{"compound": "Cs3HIF", "space_group": "P21/m", "method": "r²SCAN+rVV10", "unit cell volume (12 atoms) [Å³]": 451.0}